Calculated properties

formula  space group  method  remark  result
CsV2Br6  C2/m  r2SCAN+U+rVV10  -  total spin moment per formula unit 5.00 μB
AsGeThY  #160  r2SCAN+rVV10  -  net magnetic moment per formula unit 0.00 μB
Ca3Ge2Zn  #62  r2SCAN+rVV10  -  total spin moment 0.00 μB/formula unit
K2RuOsO2Cl8  P-1  rev-vdW-DF2  doubtful: it relaxed to a cell whose proportions differ from the given one's by over 8%; another spin order may be lower  net moment 1.90 μB/formula unit
Ba2GaF7  C2/m  r2SCAN+rVV10  -  net moment 0.00 μB/formula unit
CsLiWO4 (cesium lithium tungstate)  #146  DFT-PBE  -  magnetic moment per formula unit 0.00 μB
VSn2S3Se3  Cm  r2SCAN+rVV10  another spin order may be lower  magnetic moment 1.02 μB/formula unit
AgKTe  #129  r2SCAN+rVV10  -  net moment 0.00 μB per formula unit